Computed values

Q: What does PW91 give for As2O3 (P-3m1)?
A: The conventional cell volume is 60.88 Å³ and the number of formula units Z is 1.

Q: What does r2SCAN give for DyCuPb (P42/mmc)?
A: The unit-cell volume is 153.2 Å³ and the number of formula units Z is 2.

Task: estimate the PBEsol result for ZrNiGe (P4/nmm).
Answer: cell volume V (Z = 2) 92.74 Å³

Task: estimate the PBEsol result for Zn4NiAuGa2 (P4/mmm).
Answer: conventional cell volume 117.3 Å³ and number of formula units Z 1

Q: What does r2SCAN+rVV10 give for Zr4P2Te3 (P-3m1)?
A: The conventional cell volume is 213.2 Å³ and the number of atoms in the cell is 9.

Q: What does r2SCAN+rVV10 give for rhombohedral Lu$_{4}$ReTe$_{2}$ (R$\bar{3}$m)?
A: The unit cell volume (hexagonal axes) is 546.4 Å³, the number of formula units Z is 3 and the volume per atom is 26.02 Å³.

Task: estimate the r2SCAN result for SrSeO4 (I41/a).
Answer: cell volume 334.0 Å³ and number of formula units Z 4

Task: estimate the PET-OMAD-S (machine-learned potential) result for monoclinic In$_{2}$AlGa$_{3}$P$_{4}$As$_{2}$ (C2).
Answer: unit cell volume 544.4 Å³ and number of formula units Z 2

Q: What does r2SCAN give for Ca3Ru2Ga9 (Immm)?
A: The unit cell volume (28 atoms) is 506.2 Å³ and the volume per atom is 18.08 Å³.

Q: What does MACE-MPA-0 (machine-learned potential) give for zinc-blende HgO?
A: The volume of the unit cell is 149.9 Å³ and the number of formula units Z is 4.

Task: estimate the SCAN+rVV10 result for MgHg2ZnS4 (R3m).
Answer: unit cell volume (hexagonal axes) 552.0 Å³ and number of formula units Z 3

Q: What does PET-OMat-S (machine-learned potential) give for tetragonal ordered Ga$_{0.75}$Al$_{0.25}$ (I4/mmm)?
A: The cell volume V is 145.9 Å³, the number of atoms in the cell is 8 and the volume per atom is 18.23 Å³.